double perovskite MgGd₂TiO₆; PBE+U; volume of the conventional unit cell (Z = 2): 237.2 Å³
hexagonal KZnBi (No. 194); r²SCAN; unit cell volume (6 atoms): 201.4 Å³
hexagonal ScPtNiGa (No. 186); PET-OMat-S (machine-learned potential); unit cell volume (Z = 2): 128.7 Å³
trigonal NbSSe (No. 164); PBE+D3(BJ); unit cell volume: 230.7 Å³; number of formula units Z: 4
monoclinic IrAg₂Cu₃ (No. 10); vdW-DF2; volume of the unit cell (6 atoms): 94.84 Å³
monoclinic ordered CaTe₀.₆S₀.₂Se₀.₂ (No. 8); HSE; volume of the unit cell: 584.6 Å³; number of atoms in the cell: 20
Ruddlesden–Popper K₃Cd₂F₇; r²SCAN; unit-cell volume (Z = 2): 420.7 Å³; volume per atom: 17.53 Å³
tetragonal MgPbSi₂Sb₄ (No. 82); r²SCAN (remark: doubtful: it relaxed to a cell whose proportions differ from the given one's by over 8%); cell volume V: 507.9 Å³; number of formula units Z: 2; volume per atom: 31.74 Å³
trigonal LiBaGaF₆ (No. 149); PET-MAD-S 1.6 (machine-learned potential); unit cell volume: 130.8 Å³; number of atoms in the cell: 9
LuVN2 (P63/mmc); GGA-PBEsol; cell volume: 82.76 Å³; number of atoms in the cell: 8; volume per atom: 10.34 Å³
Cs3RbPd2Te4 (C2); rev-vdW-DF2; volume of the conventional unit cell: 766.3 Å³; number of formula units Z: 2
BaPbHf2O6 (Amm2); MACE-MPA-0 (machine-learned potential); unit cell volume: 295.1 Å³; number of formula units Z: 2
trigonal Al₆N₂P₃As (No. 156); PET-MAD-S 1.6 (machine-learned potential); cell volume: 206.3 Å³; number of formula units Z: 1; volume per atom: 17.19 Å³
hexagonal NaLuO₂ (No. 186); r²SCAN; unit cell volume (8 atoms): 106.5 Å³
Ti2PdNi3Al2 (P-4m2); LDA; conventional cell volume: 101.3 Å³; number of atoms in the cell: 8
alpha-quartz silica; HSE; unit cell volume: 117.2 Å³; number of formula units Z: 3
tetragonal AgLiO (No. 123); revPBE; volume of the conventional unit cell (Z = 1): 38.80 Å³; volume per atom: 12.93 Å³
orthorhombic Hf₃Sc₃Au₈ (No. 38); GGA-PBEsol; cell volume V (Z = 2): 518.7 Å³
trigonal LaHgO₆I (No. 149); r²SCAN; unit-cell volume (9 atoms): 134.7 Å³; volume per atom: 14.97 Å³
monoclinic Pt₃C (No. 12); r²SCAN; unit cell volume: 1315 Å³; number of atoms in the cell: 96
tetragonal Gd₃Ta₂N₆ (No. 139); r²SCAN; unit cell volume (Z = 2): 308.0 Å³
RuNbO4 (Pc); r²SCAN; unit cell volume: 133.7 Å³; number of atoms in the cell: 12; volume per atom: 11.14 Å³
monoclinic Li₄Mn₅O₁₂ (No. 5); r²SCAN+U; volume of the unit cell (Z = 2): 390.6 Å³
KCdP (P4/nmm); r²SCAN; unit-cell volume (6 atoms): 154.9 Å³